DFT results

Task: estimate the r2SCAN meta-GGA result for rhombohedral Zn₂Rh₇Y₃ (space group R-3m).
Answer: field gradient Vzz (Zn) -7.57 ×10²¹ V/m², field gradient's asymmetry (Zn) 0.00, quadrupole coupling size (Zn) 22.3 MHz and highest NQR line (Zn) 6.70 MHz

Task: estimate the r²SCAN+rVV10 result for Cr substituting for W in hexagonal WSi2 (space group P6222) (1 in 9).
Answer: theoretical gap between filled and empty levels 0.092 eV

Q: What does r2SCAN meta-GGA give for tetragonal LiEuS₂O₈ (space group P-4n2)?
A: The effective density of valence states at 300 K is 2e+21 per cm³, the distance to the next valence band of its spin is 0.00 eV and the distance to the valence top of the other spin is 0.25 eV.

Task: estimate the DFT-LDA result for a monoclinic ZnBe₂Se₃(010) slab (space group Cc) (d_slab = 11.3 Å).
Answer: surface electron affinity 3.28 eV

Task: estimate the HSE06 hybrid DFT result for hexagonal SrSb (space group P6₃/mmc) (same cell size and shape as CaSb).
Answer: theoretical band gap 0.00 eV

Task: estimate the r²SCAN+rVV10 result for monoclinic NpNa₂K₂S₄ (space group C2/m).
Answer: theoretical band gap 1.41 eV

Task: estimate the r²SCAN+rVV10 result for monoclinic ordered La₂Br₂.₅Cl₀.₅ (space group C2/m).
Answer: states at the Fermi level 0.32 per eV per atom

Task: estimate the r2SCAN meta-GGA result for Ta on an In₂AsP(001) substrate.
Answer: interface energy -0.50 J/m²

Task: estimate the r²SCAN+rVV10 with HSE06 band edges result for a tetragonal SnO(001)/cubic BaZrO₃(100) heterostructure.
Answer: valence offset (film less substrate) 2.10 eV and conduction offset (film less substrate) -2.33 eV

Q: What does r2SCAN meta-GGA give for MgWPd6 (space group P4/mmm)?
A: The energy of formation is -0.29 eV/atom.

Q: What does HSE06 hybrid DFT give for Cu2GaAlS4 (space group P1)?
A: The energy relative to the I-42m order is 43.58 meV/atom.

Q: What does r²SCAN+rVV10 give for melt-quenched amorphous As₂₉Sb₂₀Te₅₁ (remark: a learned potential made the glass; this method failed its lab check; its conductivities tend to be low)?
A: The Allen-Feldman thermal conductivity (600 K) is 0.140 W/(m K).

Q: What does r²SCAN+DMFT at 600 K with a fixed double counting, paramagnetic give for Ti3VRu8Ge4 (space group Pm-3m) (double counting: fixed, bands: r2scan, kelvin: 600)?
A: The paramagnet's gap by DMFT is 0.0 eV, the paramagnet's largest lasting local moment along one axis by DMFT is 0.98 μB and the largest instantaneous local moment along one axis by DMFT is 1.94 μB.

Task: estimate the r2SCAN meta-GGA result for trigonal GaNi₆Zr₂ (space group P-3m1).
Answer: field gradient Vzz (Zr) 0.71 ×10²¹ V/m², field gradient's asymmetry (Zr) 0.00, quadrupole coupling size (Zr) 3.01 MHz, highest NQR line (Zr) 0.902 MHz, field gradient Vzz (Ni) 2.57 ×10²¹ V/m² and field gradient's asymmetry (Ni) 0.78

Q: What does r²SCAN+U give for orthorhombic TiNaRb₂F₆ (space group Immm)?
A: The electrons per atom (filled shells, Rb 4p) is 6.0, the band centre from the valence band top (filled shells, Rb 4p) is -11.18 eV, the electrons per atom (filled shells, Ti 3d) is 2.0, the band centre from the valence band top (filled shells, Ti 3d) is -3.75 eV, the electrons per atom (filled shells, F 2p) is 5.7 and the band centre from the valence band top (filled shells, F 2p) is -5.59 eV.

Task: estimate the r²SCAN+rVV10 with HSE06 band edges result for V_Y in rhombohedral AuYS₂ (space group R-3m) (remark: further charges may be stable).
Answer: unpaired electrons (charge +1) 0.00, unpaired electrons (charge -2) 1 and unpaired electrons (charge -3) 0.00

Q: What does r2SCAN meta-GGA give for La2AgAuGe2 (space group P-6m2)?
A: The interband ε2 (0.5 eV) is 12, the interband ε2 (0.75 eV) is 7.0, the interband ε2 (1 eV) is 37, the interband ε2 (1.25 eV) is 36, the interband ε2 (1.5 eV) is 26 and the interband ε2 (2 eV) is 14.

Q: What does r2SCAN meta-GGA give for cubic TmP (space group Fm-3m)?
A: The volume is 21.7 Å³/atom.

Task: estimate the r2SCAN meta-GGA result for tetragonal RhTiCa (space group P4/nmm).
Answer: unscreened plasma energy of free electrons 2.87 eV, least unscreened plasma energy over polarisations 1.80 eV, lowest plasmon 11.23 eV, plasmonic quality −ε1/ε2 at 633 nm 0.09, sunlight absorbed by an opaque piece 50 % and daylight through a 10 nm film 37 %

Task: estimate the HSE06 hybrid DFT result for a neutral Ga-on-Sc antisite (site 1 of 2) in Sc2Ga2AlN5 (space group R3m) (40-atom cell).
Answer: theoretical widest gap near the Fermi level 2.613 eV and theoretical gap between filled and empty levels 2.613 eV

Task: estimate the PET-OMat-S (machine-learned potential) result for orthorhombic AlFe₂Ge (space group Fmm2).
Answer: transverse speed of sound in a polycrystal 3.533 km/s and elastic Debye temperature 514.9 K

Q: What does r2SCAN meta-GGA give for tetragonal Sn₂Ir₂Ba (space group I4/mmm)?
A: The lattice constant a is 4.479 Å and the lattice constant c is 12.01 Å.

Q: What does r²SCAN+rVV10 give for Ga2TaSe5 (space group C2)?
A: The net moment is 0.00 μB/atom.

Task: estimate the r2SCAN meta-GGA result for tetragonal TaW₅ (space group P4/mmm) (-1% (001) biaxial strain).
Answer: lattice constant a 3.155 Å, lattice constant c 9.686 Å, density 18.95 g/cm³, mean distance to the nearest neighbour 2.743 Å, shortest distance from Ta to its first shell of neighbours 2.783 Å and longest distance from Ta to its first shell of neighbours 2.783 Å